Computed values

Task: estimate the r2SCAN + spin-orbit coupling result for C14 Nb<sub>2</sub>Ni<sub>3</sub>Si.
Answer: spin-only saturation magnetization μ₀M_s 0.45 T

Task: estimate the r2SCAN + spin-orbit coupling result for CoNi4Rh2Ir (P2/m).
Answer: spin-only saturation magnetization μ₀M_s 0.85 T

Task: estimate the r2SCAN + spin-orbit coupling result for Fe2IrGa (P4/mmm).
Answer: spin-only saturation magnetization μ₀M_s 1.34 T

Task: estimate the r2SCAN + spin-orbit coupling result for Co3Ir (Imm2).
Answer: spin-only saturation magnetization μ₀M_s 1.49 T